Computed values

[PET-MAD-S 1.6 (machine-learned potential)] Mg2Cu4S3Se3 [P3m1]: volume of the conventional unit cell = 244.5 Å³, number of atoms in the cell = 12
[DFT (PBEsol)] In₃SbP₃As [Amm2]: volume of the unit cell = 401.3 Å³, number of formula units Z = 2
[MACE-MPA-0 (machine-learned potential)] ordered Sn₀.₅Ge₀.₅ [P6₃mc]: cell volume V = 114.6 Å³, number of atoms in the cell = 4
[PET-OMat-S (machine-learned potential)] Ni₆Ga₂Al [C2/m]: unit cell volume = 212.3 Å³, number of atoms in the cell = 18, volume per atom = 11.79 Å³
[DFT (PBEsol)] Fr4ZnAsP [R3m]: cell volume (hexagonal axes) = 925.5 Å³, number of formula units Z = 3
[DFT-LDA] CsKCu₂Cd₂S₄ [Cmm2]: volume of the unit cell (20 atoms) = 462.4 Å³
[r2SCAN meta-GGA] Hf₅ZrAlAs₂ [Amm2]: conventional cell volume (18 atoms) = 353.2 Å³
[MACE-MPA-0 (machine-learned potential)] BaThSb2 [R-3m]: conventional cell volume (hexagonal axes) = 456.6 Å³, number of formula units Z = 3, volume per atom = 38.05 Å³